Formula & Space group & Theory & Volume of the conventional unit cell (6 atoms) [Å³] \\
\hline
Mg3Cu2In & P4/mmm & PET-MAD-S 1.6 (machine-learned potential) & 105.2 \\